First-principles data

We ran r2SCAN+U on Cd3PuO6 (space group P-1) and found that its formation energy per atom is -1.82 eV per atom.
When K2LiGaF6 (space group Fm-3m, #225) is calculated with rev-vdW-DF2, the formation energy per atom is -2.94 eV per atom.
When HgBe2In2Cl6 (space group P-1, #2) is calculated with r2SCAN+rVV10, the formation energy per atom is -1.26 eV per atom.
When ScRh3Ge2 (space group P63/mmc, #194) is calculated with DFT (r2SCAN), the formation energy per atom is -0.84 eV per atom.
When La5AgPb3 (space group P63/mcm, #193) is calculated with DFT (r2SCAN), the formation energy per atom is -0.70 eV per atom.
When In2Al5As4Bi3 (space group R3m) is calculated with DFT (LDA) (remark: doubtful: it includes the strain energy of another functional's geometry), the formation energy per atom is -0.15 eV per atom.
When Na2TlReCl8 (space group P2/m) is calculated with r2SCAN+rVV10, the formation energy per atom is -1.32 eV per atom.
When ZnPbSn2Te4 (space group P2/m, #10) is calculated with PET-OMAD-S (machine-learned potential), the formation energy per atom is -0.25 eV per atom.
When HfTi2N2 (space group Immm) is calculated with DFT (r2SCAN), the formation energy per atom is -1.68 eV per atom.
When RbSrSb (space group P4/nmm, #129) is calculated with hybrid DFT (HSE06), the formation energy per atom is -0.87 eV per atom.
We ran PET-MAD-S 1.6 (machine-learned potential) on Mg2Cd3STe4 (space group R3m, #160) and found that its formation energy per atom is -0.83 eV per atom.
When ZrSiN (space group P4/nmm) is calculated with DFT (r2SCAN), the formation energy per atom is -1.01 eV per atom.
We ran r2SCAN+rVV10 on RbCaErBr6 (space group P-31c, #163) and found that its formation energy per atom is -2.17 eV per atom.
When CaBi2O6 (space group P-31m, #162) is calculated with DFT (r2SCAN), the formation energy per atom is -1.47 eV per atom.
We ran r2SCAN+rVV10 on CH6CdCl3N3 (space group Pnma, #62) and found that its formation energy per atom is -0.68 eV per atom.
We ran DFT (r2SCAN) on Hf2Pd3Ag (space group P4mm) and found that its formation energy per atom is -0.67 eV per atom.
When MgHg2CdS4 (space group I-42m, #121) is calculated with DFT (r2SCAN), the formation energy per atom is -0.71 eV per atom.
When Na2InAlSe4 (space group I-4, #82) is calculated with WC, the formation energy per atom is -0.94 eV per atom.
When Y6FeGe2 (space group P-62m, #189) is calculated with DFT (r2SCAN), the formation energy per atom is -0.49 eV per atom.
When LuSe2 (space group P4/nmm, #129) is calculated with PET-OMat-S (machine-learned potential), the formation energy per atom is -1.45 eV per atom.
When ScZr2Zn5 (space group I4/mmm, #139) is calculated with DFT (r2SCAN), the formation energy per atom is -0.32 eV per atom.
When Zn4SeS2Te (space group Pmm2, #25) is calculated with rVV10, the formation energy per atom is -0.50 eV per atom.
We ran DFT (r2SCAN) on MgZrZnAl (space group Pmmm, #47) and found that its formation energy per atom is -0.33 eV per atom.
We ran r2SCAN+U on hexagonal cesium nickel fluoride and found that its formation energy per atom is -2.62 eV per atom.